First-principles data

formula & symmetry & case & functional & remark & result \\
\hline
cubic CuCo₄AlSe₈ & F4̄3m, No. 216 & - & DFT-r2SCAN & - & Vzz(Cu) 0.00 ×10²¹ V/m²; Vzz(Co) -2.82 ×10²¹ V/m²; η of the EFG at Co 0.00; magnitude of the Co quadrupole coupling constant 28.7 MHz; highest-frequency Co NQR line 6.14 MHz; Vzz(Al) 0.00 ×10²¹ V/m² \\
orthorhombic LaGaOS₂ & Pca2₁, No. 29 & - & DFT-r2SCAN & - & mean onsite force constant of the lanthanum atoms 169 N/m; mean onsite force constant of the gallium atoms 192 N/m; mean onsite force constant of the oxygen atoms 130 N/m; mean onsite force constant of the sulfur atoms 139 N/m \\
triclinic Sc₂S₃ (discandium trisulfide) & P1̄, No. 2 & missing S atom, site 2i at 0.35 0.22 0.38 & DD-RSH-CAM & further charges may be stable & (2+/1+) CTL above the VBM 2.48 eV; (2+/1+) CTL below the CBM 0.16 eV; (1+/0) CTL above the VBM 2.60 eV; (1+/0) CTL below the CBM 0.04 eV \\
monoclinic Pt₅Cu₇ & Cm, No. 8 & +1.5% biaxial strain in the (001) plane & vdW-DF-C09 & - & mean density of states in a window of roughly ±0.4 eV centred on EF 0.647 states/eV per atom \\
monoclinic Na₂HoTmSe₄ & P2/m, No. 10 & - & r2SCAN+rVV10 shifted to the HSE06 gap & 4f levels left out & calculated onset–gap separation (E_onset − E_gap) 1.00 eV; direct absorption edge (α = 10 μm⁻¹) 3.73 eV; absorption coefficient at 589 nm from direct transitions 0.00 per μm; limiting efficiency of a 0.5-micrometre-thick solar cell based on the direct absorption spectrum 0.7 % \\
Ca4BiTe2I & I4/mmm & - & r2SCAN+rVV10 & - & effective hole mass parallel to the ab plane 1.3 m0; c-axis hole effective mass 0.30 m0 \\
cubic NaMgCoH₆ & F4̄3m, No. 216 & - & r2SCAN shifted to the HSE06 gap & - & direct absorption edge (α = 10 μm⁻¹) 6.80 eV; absorption coefficient at 589 nm from direct transitions 0.00 per μm; limiting efficiency of a 0.5-micrometre-thick solar cell based on the direct absorption spectrum 0.0 % \\
monoclinic Ba₅SnS₆ & C2/m, No. 12 & +3% biaxial strain in the (100) plane & DFT-PBEsol & - & cell volume per atom 31 Å³ per atom \\
monoclinic Cd₂HfO₄ & C2/m, No. 12 & - & DFT-r2SCAN & - & formation enthalpy -2.3 eV/atom \\
tetragonal Yb₄As₂O & I4/mmm, No. 139 & free carriers (electrons) & r2SCAN+SOC & The undoped crystal's own electrons and holes change the coefficient by 10 μV/K or more up to 10²⁰ per cm³ at 300 K, up to 10²¹ at 600 K and up to 10²¹ at 900 K, and the second set's often at heavier doping and lower temperature too. Those values hang on the overlap, and on giving electrons and holes the same relaxation time. r2SCAN can close a real gap & peak thermoelectric power factor per relaxation time at room temperature for a thermopower magnitude of 100 μV/K or more 17 ×10¹⁰ W/(m K² s) \\
triclinic KCuSbCl₆ & P1, No. 1 & - & r2SCAN+rVV10 & - & Cu spin moment magnitude (with SOC) 0.58 μ_B \\
α-tin(II) oxide & P4/nmm, No. 129 & vacancy–K complex (v_Sn–K_Sn) & DFT-HSE06 & shallow levels aren't counted & charge state with the lowest formation energy at every EF in the gap -3 e \\
orthorhombic La₂Ag₃Pd & Pmm2, No. 25 & - & DFT-HSE06 & - & cell volume per atom 25 Å³ per atom \\
cubic ScCrO₃ (scandium chromite) & P2₁3, No. 198 & - & r2SCAN+U & - & shear modulus 101 GPa; E 259 GPa; Poisson's ratio (μ) 0.29; density 4.46 g/cm3; bulk modulus under hydrostatic loading 203 GPa; A^U 0.10 \\
B4AlSb3As2 & Imm2 & - & SevenNet-0 (machine-learned potential) & - & cell volume per atom 18 Å³ per atom \\
P-4m2 Ga2AsP(112) [zincblende (110)] on P-4m2 InGaP2(112) [zincblende (110)], fit 2 & - & - & r2SCAN+rVV10 with HSE06 band edges & not checked against measurements & VBO (Ga₂AsP − InGaP₂) 0.20 eV; CBO (Ga₂AsP − InGaP₂) 0.18 eV \\
TlAlPAs & Cc & - & rSCAN & - & calculated minimum vertical band gap 0.824 eV \\
tumchaite (Na₂ZrSi₄O₁₁·2H₂O) & - & - & DFT-r2SCAN & - & magnitude of the Zr quadrupole coupling constant 25.1 MHz; highest-frequency Zr NQR line 7.08 MHz \\
monoclinic Ca₅(BO₃)₃F & Cm, No. 8 & missing Ca atom, site 4b at 0.11 0.38 0.29, in the growth that favours it most & r2SCAN with HSE06 band edges & - & formation energy E_f of the defect with charge +2 for a Fermi level at the top of the valence band 2.83 eV; formation energy E_f of the defect with charge +1 for a Fermi level at the top of the valence band 2.96 eV; formation energy E_f of the defect with charge -1 for a Fermi level at the top of the valence band 4.35 eV; formation energy E_f of the defect with charge -2 for a Fermi level at the top of the valence band 6.29 eV \\
O1-lithium titanium disulfide(011̄1) surface & - & - & DFT-r2SCAN & - & γ_surf 0.6 J m⁻² \\
orthorhombic Mg₃Au₂Ga₃ & Cmcm, No. 63 & - & DFT-r2SCAN & - & wavelength of the reflectance dip 530 nm; reflectance at the dip 61 % \\
a-Hf–Y–Al–O (16.5 at.% Hf, 10.3 at.% Y, 9.9 at.% Al and 63.3 at.% O) & - & - & r2SCAN+rVV10 & a learned potential made the glass & density 6.82 g/cm3 \\
Ti4MgC2P & P-6m2 & - & DFT-PBEsol & - & elastic stiffness c33 226.5 GPa; elastic stiffness c44 14.41 GPa; Poisson's ratio (Hill) 0.352 \\
ZrSO & Pnma & - & rVV10 & - & reciprocal of the direction-averaged inverse hole effective mass 0.825 m0; Voigt–Reuss–Hill shear modulus 43.71 GPa; aggregate Young's modulus Y (VRH) 115.1 GPa; Poisson's ratio (Hill) 0.316 \\